Calculated properties

Within r2SCAN+rVV10, triclinic Y3CBr5 [P-1] is found to have a density of states effective mass for electrons of 2.8 m₀, an electron effective density of states (Nc) at room temperature of 1.2e+20 cm⁻³, an energy separation between the two lowest conduction bands of 0.54 eV, a m_h* of 1.1 m₀, a m_h* (DOS) of 1.8 m₀ and an effective valence band density of states (300 K) of 6.3e+19 cm⁻³.

Al in Cu was studied in r2SCAN meta-GGA, where its sensitivity of stacking-fault energy to solute concentration equals -4.270 mJ/m² per at.%, its stacking-fault energy γ_SF of the unalloyed metal equals 51.074 mJ/m² and its solute misfit volume equals 2.638 Å^3.

huebnerite manganese(II) tungstate was studied in optB86b-vdW, where its formation enthalpy equals -2.12 eV atom⁻¹. Experiment gives MnWO4 (P2/c) a formation enthalpy of -1305 kJ/mol, or -2.254 eV/atom (monoclinic, 298 K).

Within r2SCAN meta-GGA, WAlCN [Pnnm] is found to have a calculated minimum direct band gap of 1.38 eV.

orthorhombic AuMg2Sr [Cmcm] was studied in r2SCAN meta-GGA, where its average frequency weighted by the Sr partial VDOS equals 95 cm-1, its average frequency weighted by the Mg partial VDOS equals 190 cm-1 and its average frequency weighted by the Au partial VDOS equals 67 cm-1.

SbSBr [Pnma] was studied in r2SCAN+rVV10 shifted to the HSE06 gap, where its calculated excess of the optical onset over the energy gap equals 0.24 eV, its photon energy at which the direct absorption coefficient reaches 10 μm⁻¹ equals 2.99 eV, its optical absorption coefficient for vertical transitions at a wavelength of 589 nm equals 0.00 per μm and its maximum theoretical PV efficiency for a 0.5-micrometer-thick absorber (direct absorption only) equals 8.9 %.

Sc2ZrTe3 [R-3m] was studied in r2SCAN+rVV10, where its formation enthalpy equals -1.19 eV atom⁻¹.

Cu2HgSnSe2S2 [C2] was studied in r2SCAN+rVV10, where its magnetic moment equals 0.00 μ_B/atom.

trigonal Zn2SrBaO2Se2 [P3m1] was studied in r2SCAN meta-GGA, where its average on-site force constant of Ba equals 111 N/m, its average on-site force constant of Sr equals 101 N/m, its average on-site force constant of Zn equals 121 N/m, its average on-site force constant of O equals 144 N/m and its average on-site force constant of Se equals 96 N/m.

Within r2SCAN+U, Ba3MnSb2O9 [P-3m1] (at 600 K) is found to have an a-axis κ_ph within one 100 nm crystallite of 2.1 W m⁻¹ K⁻¹, a b-axis κ_ph within one 100 nm crystallite of 2.1 W m⁻¹ K⁻¹ and a lattice thermal conductivity along the c axis within a single 100 nm grain of 1.8 W m⁻¹ K⁻¹.

cubic Cu4IrTa [F-43m] was studied in r2SCAN meta-GGA, where its stiffness coefficient c11 equals 386 GPa, its stiffness coefficient c12 equals 158 GPa and its stiffness coefficient c44 equals 91.2 GPa.

C28H24N6NiO4S4 [P-1] was studied in r2SCAN+rVV10, where its formation enthalpy equals -0.09 eV atom⁻¹.

Within r2SCAN meta-GGA, Zr4Ta3 [P6/mmm] is found to have a bulk elastic modulus of 129 GPa.

tetragonal Al3Sc2 [P4/m] was studied in r2SCAN meta-GGA, where its room-temperature resistivity equals 36.0 micro-ohm cm.

tetragonal RuLiBr4 [I-4] was studied in GGA-PBEsol, where its formation enthalpy equals -0.50 eV atom⁻¹.

Within r2SCAN meta-GGA, trigonal NbTiC [P3m1] is found to have a reflectance dip wavelength of 430 nm and a dip reflectance of 43 %.

Mg3Sc4Ir [P4/mmm] was studied in BEEF-vdW, where its V/N equals 21.7 Å³/atom.

cubic WNbBa2O6 [Fm-3m] was studied in HSE06 hybrid DFT, where its largest sphere-integrated W moment magnitude equals 1.22 μB.

Within r2SCAN+U, monoclinic PtCuAsO6 [C2/c] is found to have a μ_Cu of 0.77 μB and a μ_Pt of 0.21 μB.

Within r2SCAN meta-GGA, cubic Mn7Mg [Im-3m] is found to have a largest atomic magnetic moment of 3.94 μB, a saturation magnetization of 0.40 T, a magnitude of the spin polarization at the Fermi level of 12 % and an energy of the lowest non-ferromagnetic order relative to the ferromagnetic state of -219.9 meV per magnetic atom.

Within r2SCAN+rVV10 and r2SCAN, monoclinic CaSrBa2Se4 [P2/m] is found to have a hole polaron coupling constant (Froehlich alpha) of 2.20, a h⁺ polaron binding energy of 56 meV, a h⁺ polaron eff. mass of 0.96 m₀ and a mean longitudinal optical phonon energy of 25 meV.

EuTiCr3As5 [Pnma] was studied in r2SCAN meta-GGA, where its magnetic moment equals 0.00 μ_B/atom.

Within HSE06 hybrid DFT, the (010) facet of orthorhombic calcium tin oxide [Pnma] (O termination above Sn, from the bulk band edges) is found to have a surface EA of 3.19 eV.

Within MN12-SX, tetragonal Ga2Co2Yb [I4/mmm] (under biaxial strain of -3% in the (001) plane) is found to have a near-Fermi-level density of states (DOS, window half-width ≈ 0.2 eV) of 0.529 states/eV per atom.